[r²SCAN+rVV10] trigonal barium strontium silver antimonide BaSrAg2Sb2 (#164): theoretical least direct gap with spin-orbit coupling = 0.62 eV
[r2SCAN] monoclinic Ba8PtSi2O14 (#12): theoretical least direct gap with spin-orbit coupling = 2.61 eV
[r2SCAN] monoclinic cesium mercury fluoride CsHgF2 (#14): theoretical least direct gap with spin-orbit coupling = 3.05 eV
[r²SCAN+rVV10] monoclinic Ba6Te3Se2S (#12): theoretical least direct gap with spin-orbit coupling = 1.88 eV
[r2SCAN] rhombohedral cobalt tin telluride Co2Sn3Te3 (#148): theoretical least direct gap with spin-orbit coupling = 0.71 eV
[r²SCAN+rVV10] monoclinic sodium lead oxide Na2Pb2O3 (#12): theoretical least direct gap with spin-orbit coupling = 2.28 eV
[r²SCAN+rVV10] rhombohedral potassium bismuth hafnium selenide K3Bi3HfSe8 (#166): theoretical least direct gap with spin-orbit coupling = 1.62 eV